[PBEsol] ordered Hg0.25Zn0.75S (Pm), at 1.5 GPa: d_max from Zn to its first coordination shell = 2.341 Å, volumetric change = -1.961 %